Computed values

* Cr3GaC (Cmcm), (110) surface, 5.4 Å film: PBEsol (remark: doubtful) magnetic moment per atom 0.1 Bohr magnetons per atom
* CuAu-type InGaAs2, silicon–vacancy complex (SiIn–VAs), ordered arrangement of the alloy atoms: HSE06 (remark: the host may rearrange around Si_In–v_As(0)) total magnetic moment in charge state 0 0 Bohr magnetons
* Y5N3S2 (R-3m): r²SCAN spectral width of the transparent region above the lowest plasmon frequency 0.94 eV, width of the photon-energy interval showing hyperbolic behaviour 0.34 eV, C* 44, L* colour parameter 41, CIELAB red–green component 44, yellowness (b*) -3
* DyZr3N2 (#14): r²SCAN density 7.43 g/cc, energy relative to the most stable decomposition products 59 meV per atom, density of states at the Fermi level 0.45 per eV per atom
* CuGa(Te1−xSex)2 (x = 0.896) (#122), statistically disordered mixed crystal: r2SCAN+rVV10 atomic volume 22 Å^3/atom
* Ba4RhIr2O10 (Cmc21): r²SCAN elastic stiffness C44 48.5 GPa, elastic stiffness C55 46.1 GPa, elastic stiffness C66 39.5 GPa
* SrCaZn3 (#63): r²SCAN ωp 4.41 eV, root mean square (RMS) electron velocity on the Fermi surface 5.12 ×10⁵ m/s, bulk resistivity × electron mean free path 14.6 ×10⁻¹⁶ Ω m², lowest free-carrier plasma energy 3.65 eV, largest principal value of ωp 5.03 eV, resistivity–mean free path product along the best axis 11.5 ×10⁻¹⁶ Ω m²
* (310) MnIn4 surface (#229): r²SCAN E_vac − EF 3.9 eV
* RbAg2F4 (#15): HSE06 computed minimum direct band gap 1.77 eV
* KCu4P3 (R-3m): MACE-MPA-0 (machine-learned potential) (remark: without LO-TO splitting) highest phonon wavenumber at q = 0 (without LO–TO splitting) 304 cm^-1
* MgCd4Te5 (R3m), +1.5% uniaxial strain along [1-100]: HSE06 avg. transverse strain εT -0.485 %
* RaLa2H8 (#71): r2SCAN shifted to the HSE06 gap real part of the refractive index for E ∥ a at 589 nm 2.53, refractive index nb at 589 nm 2.66, refractive index n in the crystallographic c direction at λ = 589 nm 2.49
* SnO2(100) [P42/mnm]/KNbO3(010) [Amm2] interface: r2SCAN+rVV10 ideal work of separation 1.44 J m⁻², shortest distance across the interface 2.01 Å, interface dipole potential step ΔV 1.28 eV
* CuAlxGa1−xTe2 (x = 0.875) (#122), statistically disordered mixed crystal: r2SCAN+rVV10 atomic volume 27 Å^3/atom
* Rb3MoN3 (#63): r2SCAN with spin–orbit coupling valence-band spin splitting Δv 0.00 meV, spin-splitting parameter α of the valence band 0.00 eV Å, CB spin splitting 0.00 meV, spin-splitting strength α in the conduction band 0.00 eV Å
* La6P3OS2 (#12): r2SCAN+rVV10 formation energy from the elements -2.2 eV/atom